r2SCAN, harmonic run on eta-Ti4Ni2O finished: vibrational entropy at 298 K by r2SCAN = 170.8 J/(mol K), highest phonon at Γ without the LO shift by r2SCAN = 480 cm⁻¹, most imaginary phonon (negative, or 0 if there is none) by r2SCAN = 0 cm⁻¹, lowest optical phonon at Γ (negative if imaginary) by r2SCAN = 117 cm⁻¹, mean phonon frequency by r2SCAN = 248 cm⁻¹, zero-point energy by r2SCAN = 46.1 meV per atom
PBEsol+DMFT run on V4MnIr5 [P4/mmm, no. 123] finished: electronic heat capacity coefficient γ = 42.47 mJ/(mol K²)